BEEF-vdW gives the (010) surface of TaAu5 (space group Amm2) (8.4 Å film) (remark: doubtful: the cells may differ in a second way, such as a distortion that only some of them made, so their differences needn't come from the stated change) a WF of 5.00 eV.
rigid-ion Morse (force field) gives GeTiO4 (space group Cmmm) an average volume per atom of 9.9 Å^3/atom.
r2SCAN meta-GGA gives ScHf4TaGe4 (space group P4/m, #83) a Sc magnetic moment of 0.15 μ_B and a Hf magnetic moment of 0.05 μ_B.
r2SCAN+rVV10 shifted to the HSE06 gap gives K2NaInSb2 (space group Cmce, #64) a refractive index n (λ → ∞) of 2.92, an electronic contribution to the dielectric constant of 8.51, a refractive index n (λ = 589 nm) of 3.85, a Δn (long-wavelength limit) of 0.208, a birefringence value (Δn) at λ = 589 nm of 0.491 and an E_onset (direct absorption, α = 1/μm) of 1.40 eV.
r2SCAN meta-GGA predicts that the (10-14) surface plane of ZrNbC2 (space group R-3m, #166) (remark: on (10−14), N next to Zr, H to C and Zr) has a NH3 dissociation barrier relative to the adsorbed molecule at the r2SCAN level of 0.95 eV, an Ea(NH3(g) dissociative adsorption, r2SCAN) of 0.11 eV and a DFT-r2SCAN transition-state energy for bond cleavage in NH3 of 0.111 eV.
r2SCAN+rVV10 with HSE06 band edges gives Pt3Sn(111) bonded to Pb-terminated PbTiO3(100) a Schottky barrier Φn of 2.02 eV.
r2SCAN meta-GGA gives Ti3Rh4As4 (space group Pm) a formation energy of -0.81 eV per atom.
r2SCAN+rVV10 with HSE06 band edges gives lanthanum-site calcium (Ca_La) in LaPS4 (space group I41/acd, #142) (8a position (0, 0.25, 0.38), optimal growth conditions for forming this defect) a formation energy at the VBM for charge state +1 of 0.98 eV, a formation energy at the VBM for charge state 0 of 0.98 eV and a formation energy at the VBM for charge state -1 of 1.79 eV.
r2SCAN+rVV10 predicts that amorphous Si76Al24 oxynitride with 5% N (remark: a learned potential made the glass) has a harmonic specific heat at 500 K of 0.979 J/g·K and a harmonic specific heat at 600 K of 1.04 J/g·K.
r2SCAN+rVV10 predicts that Bi2CuF12 (space group P-1, #2) has a formation energy of -1.98 eV per atom.
r2SCAN meta-GGA predicts that YZr2In (space group Cmcm, #63) has a formation energy of -0.30 eV per atom.
r2SCAN+U and HSE06 predicts that Na2Mn(SO4)2·4H2O (space group P21/c) has a highest longitudinal-optic (LO) polar mode frequency of 3528 cm^-1.
r2SCAN+rVV10 predicts that BaIn2Se4 (space group Cccm, #66) has a principal component of the electric field gradient at the barium site of 4.15 ×10²¹ V/m², a barium electric field gradient (EFG) asymmetry parameter of 0.71, an abs(CQ) for Ba of 23.7 MHz, a highest ν_NQR(Ba) of 12.8 MHz, a principal component of the electric field gradient at the indium site of -6.17 ×10²¹ V/m² and an indium electric field gradient (EFG) asymmetry parameter of 0.52.
r2SCAN meta-GGA gives VRu2Ir (space group P1, #1) a C11 of 564 GPa, a C12 of 214 GPa, a C13 of 186 GPa, a C22 of 542 GPa, a C23 of 191 GPa and a C33 of 554 GPa.
r2SCAN+rVV10 with HSE06 band edges predicts that cubic CuI(111)A grown on trigonal CaCd2As2(0001) has a valence-band edge of CuI above that of CaCd2As2 of -0.284 eV and a conduction-band edge of CuI above that of CaCd2As2 of 1.37 eV.
r2SCAN meta-GGA gives Ta2Ga3Al (space group C2/m, #12) a Drude plasma energy ħΩ_p of 3.35 eV, a root-mean-square Fermi velocity of 5.05 ×10⁵ m/s, a ρ0 × λ of 23.8 ×10⁻¹⁶ Ω m², a lowest Drude plasma frequency of 1.97 eV, a largest intraband plasma frequency of 4.22 eV and a ρλ product along the best axis of 15.6 ×10⁻¹⁶ Ω m².